Simulation summary

compound  space group  theory  ⟨ħω_p⟩ [eV]
Pt2Al3  P-3m1, No. 164  r2SCAN, from the Fermi surface  5.53
YSbTe4  Pccm  r2SCAN, from the Fermi surface  5.83
Ta3Co6Ga2Al  Immm, No. 71  r2SCAN, from the Fermi surface  3.06
Ag3CdIn4  Amm2  r2SCAN+rVV10, from the Fermi surface  6.92
Ni5Ge  Cmme  r2SCAN, from the Fermi surface  2.55
LaIrGa6  P4/mmm  r2SCAN, from the Fermi surface  4.90
YAl3Ge3  P6_3/mmc, No. 194  r2SCAN, from the Fermi surface  1.96
ordered AgCd0.75Zn0.25  P4/mmm, No. 123  r2SCAN, from the Fermi surface  8.55
Sb2O3F3  R32, No. 155  r2SCAN+rVV10, from the Fermi surface  3.42
NaBa2SrTi2Ta2O12  P-4m2, No. 115  r2SCAN, from the Fermi surface  2.54